{"formula": "C16H10CuN12", "sg": "P-1", "xc": "hybrid DFT (HSE06)", "largest unsigned sphere-projected magnetic moment among copper sites [μ_B]": 0.75}
{"formula": "La4Ni2Ru", "sg": "I-42d", "xc": "DFT (r2SCAN)", "lanthanum 5d density of states at the Fermi energy per eV per lanthanum atom": 0.31, "lanthanum 4f density of states at the Fermi energy per eV per lanthanum atom": 0.036, "nickel 3d density of states at the Fermi energy per eV per nickel atom": 0.11, "ruthenium 4d density of states at the Fermi energy per eV per ruthenium atom": 0.12}
{"formula": "InAs1−xPx (x = 0.125)/InxAl1−xAs (x = 0.8125) interface, pseudomorphic on InAs(001)", "xc": "HSE06 + SOC", "electron barrier from InAs0.875P0.125 into In0.8125Al0.1875As [eV]": 0.189, "hole barrier from InAs0.875P0.125 into In0.8125Al0.1875As [eV]": 0.018, "calculated Eg(InAs0.875P0.125) [eV]": 0.382, "calculated Eg(In0.8125Al0.1875As) [eV]": 0.589}
{"formula": "Ba3Ga4O9(001)", "sg": "P-1", "xc": "DFT (r2SCAN)", "surface energy γ [J m-2]": 0.81}
{"formula": "MgScAlS4", "sg": "Pnma", "case": "no spin", "xc": "r2SCAN+rVV10", "formation energy per atom [eV per atom]": -1.74}
{"formula": "BaGa2SiSe6", "sg": "P1", "xc": "HSEsol", "magnetization M [μ_B/atom]": 0.00}
{"formula": "Zr3O3N2", "sg": "Cm", "case": "H interstitial, at the defect's most favorable μ limit", "xc": "r2SCAN with HSE06 band edges", "defect formation energy of the +1 charge state for EF at the valence band edge [eV]": -1.23, "defect formation energy of the -1 charge state for EF at the valence band edge [eV]": 4.42}
{"formula": "C18H18N2O8", "sg": "P-1", "xc": "r2SCAN+rVV10", "2p orbital population per N atom (occupied states)": 3.6, "N 2p-band center vs. VBM (occupied states) [eV]": -4.06}